Computed values

At the HISS level, PdPt2Sb2 [R-3m] shows a wavenumber of the lowest-lying optical phonon at the Brillouin zone centre (negative if imaginary) of 67.97 cm^-1.
According to DFT-r2SCAN, magnesium diazide (MgN6) [Fddd] has a wavenumber of the lowest-lying optical phonon at the Brillouin zone centre (negative if imaginary) of 25.85 cm^-1, a mean clamped-ion dielectric constant of 2.267 and an orientationally averaged refractive index in the long-wavelength limit of 1.506.
According to DFT-HSE06, La2NiO2 [I4/mmm] (lattice parameters set to La2NiN2 values) has a wavenumber of the lowest-lying optical phonon at the Brillouin zone centre (negative if imaginary) of 98.10 cm^-1.
At the DFT-r2SCAN level, NaLi2AgI4 [I-42m] ([110] axis strained uniaxially by -3%) shows a wavenumber of the lowest-lying optical phonon at the Brillouin zone centre (negative if imaginary) of 32.81 cm^-1, a mean clamped-ion dielectric constant of 3.209 and an orientationally averaged refractive index in the long-wavelength limit of 1.791.
According to GAM, ScAlN2 [R-3m] (pressurized to 7.5 GPa) has a wavenumber of the lowest-lying optical phonon at the Brillouin zone centre (negative if imaginary) of 199.8 cm^-1.
At the DFT (LDA) level, cyclohexasulfur (elemental sulfur) (pressurized to 0.5 GPa) shows a wavenumber of the lowest-lying optical phonon at the Brillouin zone centre (negative if imaginary) of 123.0 cm^-1.
According to DFT-r2SCAN, Na3LiSr2O4 [Cm] ((100) in-plane biaxial strain of +2%, no out-of-plane cell relaxation) has a wavenumber of the lowest-lying optical phonon at the Brillouin zone centre (negative if imaginary) of 90.43 cm^-1, a mean clamped-ion dielectric constant of 3.119 and an orientationally averaged refractive index in the long-wavelength limit of 1.766.
According to DFT-PBEsol, HfTiAu2 [P4mm] (under biaxial strain of -2.25% in the (001) plane) has a wavenumber of the lowest-lying optical phonon at the Brillouin zone centre (negative if imaginary) of 104.7 cm^-1.
According to DFT-r2SCAN, CdHgZn2Te4 [Cm] (uniaxial ε_[100] = +2%, ε_⊥ = 0) has a wavenumber of the lowest-lying optical phonon at the Brillouin zone centre (negative if imaginary) of 25.59 cm^-1.
According to SevenNet-0 (machine-learned potential), TaMo7 [P4/mmm] has a wavenumber of the lowest-lying optical phonon at the Brillouin zone centre (negative if imaginary) of -72.10 cm^-1.
According to DFT-PBEsol, Rb4Na2PAs [P-6m2] has a wavenumber of the lowest-lying optical phonon at the Brillouin zone centre (negative if imaginary) of 48.31 cm^-1.
According to DFT-PBEsol, Ga5AlAs4Sb2 [P3m1] has a wavenumber of the lowest-lying optical phonon at the Brillouin zone centre (negative if imaginary) of 31.41 cm^-1, a lattice thermal conductivity (κ_xx + κ_yy + κ_zz)/3 at 300 K of 17.40 W/mK, a basal-plane (⊥ c) lattice thermal conductivity at T = 300 K of 20.43 W/mK and an average lattice thermal conductivity of the isotopically pure crystal at 300 K of 17.66 W/mK.
According to DFT-r2SCAN, AgBO2 [C2/m] has a wavenumber of the lowest-lying optical phonon at the Brillouin zone centre (negative if imaginary) of 88.16 cm^-1.
At the rVV10 level, Mo5S7SeTe2 [Cm] shows a wavenumber of the lowest-lying optical phonon at the Brillouin zone centre (negative if imaginary) of 50.21 cm^-1.
At the DFT-PBEsol level, CaFe2Si2 [I4/mmm] (-1% uniaxial strain along [100]) shows a wavenumber of the lowest-lying optical phonon at the Brillouin zone centre (negative if imaginary) of 190.5 cm^-1.
At the DFT-HSE06 level, ZrCo2P2 [P-3m1] (uniaxial ε_[11-20] = +3%, ε_⊥ = 0) shows a wavenumber of the lowest-lying optical phonon at the Brillouin zone centre (negative if imaginary) of 168.2 cm^-1.
At the DFT (LDA) level, K2TeCl4 [I4/mmm] shows a wavenumber of the lowest-lying optical phonon at the Brillouin zone centre (negative if imaginary) of 46.37 cm^-1.
According to r²SCAN+D3(BJ), CuC2N2Se2 [P-1] has a wavenumber of the lowest-lying optical phonon at the Brillouin zone centre (negative if imaginary) of 48.10 cm^-1.
According to DFT-PBEsol, Mg4CdSe5 [R3m] has a wavenumber of the lowest-lying optical phonon at the Brillouin zone centre (negative if imaginary) of 28.58 cm^-1, a mean clamped-ion dielectric constant of 5.217, a lattice thermal conductivity (κ_xx + κ_yy + κ_zz)/3 at 300 K of 6.988 W/mK, a basal-plane (⊥ c) lattice thermal conductivity at T = 300 K of 8.554 W/mK, an average lattice thermal conductivity of the isotopically pure crystal at 300 K of 7.313 W/mK and an orientationally averaged refractive index in the long-wavelength limit of 2.284.
According to DFT-PBEsol, AlLaRu2Ge2 [P4mm] has a wavenumber of the lowest-lying optical phonon at the Brillouin zone centre (negative if imaginary) of 88.19 cm^-1.
According to DFT-r2SCAN, chalcopyrite CuBSe2 [I-42d] (uniaxial ε_[110] = +3%, ε_⊥ = 0) has a wavenumber of the lowest-lying optical phonon at the Brillouin zone centre (negative if imaginary) of 73.32 cm^-1, a mean clamped-ion dielectric constant of 8.854 and an orientationally averaged refractive index in the long-wavelength limit of 2.975.
At the DFT-PBEsol level, lead diselenide (PbSe2) [I4/mcm] (uniaxial ε_[100] = +1.5%, ε_⊥ = 0) shows a wavenumber of the lowest-lying optical phonon at the Brillouin zone centre (negative if imaginary) of -47.26 cm^-1.
According to PET-MAD-S 1.6 (machine-learned potential), IrCu8 [I4/mmm] (-0.75% uniaxial strain along [110]) has a wavenumber of the lowest-lying optical phonon at the Brillouin zone centre (negative if imaginary) of 119.0 cm^-1.
According to DFT-r2SCAN, PbMg4Te3Se2 [C2/m] has a wavenumber of the lowest-lying optical phonon at the Brillouin zone centre (negative if imaginary) of 53.22 cm^-1.
According to MACE-MPA-0 (machine-learned potential), BaPt3Ni2 [P6/mmm] has a wavenumber of the lowest-lying optical phonon at the Brillouin zone centre (negative if imaginary) of 77.88 cm^-1.
According to optB88-vdW, rhombohedral tungsten(IV) sulfide has a wavenumber of the lowest-lying optical phonon at the Brillouin zone centre (negative if imaginary) of 289.1 cm^-1.
At the PET-OMat-S (machine-learned potential) level, Au2AgPd2Zn2 [C2/m] shows a wavenumber of the lowest-lying optical phonon at the Brillouin zone centre (negative if imaginary) of 61.25 cm^-1.
According to DFT (LDA), Sn3Ge2Si [P3m1] has a wavenumber of the lowest-lying optical phonon at the Brillouin zone centre (negative if imaginary) of 44.42 cm^-1.
At the DFT-HSE06 level, NiAu2Zn [Pmmm] shows a wavenumber of the lowest-lying optical phonon at the Brillouin zone centre (negative if imaginary) of 68.69 cm^-1.
According to PET-OMat-S (machine-learned potential), Sc2CH2 [P-3m1] (under biaxial strain of +0.5% in the (0001) plane) has a wavenumber of the lowest-lying optical phonon at the Brillouin zone centre (negative if imaginary) of 198.3 cm^-1.
According to DFT-r2SCAN, Cu4TiS4 [I-42m] has a wavenumber of the lowest-lying optical phonon at the Brillouin zone centre (negative if imaginary) of 79.11 cm^-1, a lattice thermal conductivity (κ_xx + κ_yy + κ_zz)/3 at 300 K of 3.757 W/mK, a basal-plane (⊥ c) lattice thermal conductivity at T = 300 K of 4.071 W/mK, a κ_L along the c axis at 300 K of 3.128 W/mK and an average lattice thermal conductivity of the isotopically pure crystal at 300 K of 3.782 W/mK.
According to DFT-PBEsol, CdSn2As2 [R-3m] (sheared by +4.5% between the [11-20] and [1-100] axes) has a wavenumber of the lowest-lying optical phonon at the Brillouin zone centre (negative if imaginary) of 58.79 cm^-1.